Computed values

Ca12NiCu11As12 in P-62m / HSE06 hybrid DFT / cell volume V 720.7 Å³ / number of formula units Z 1
orthorhombic HfO$_{4}$Pt in Imma / r2SCAN meta-GGA / unit cell volume (Z = 4) 278.2 Å³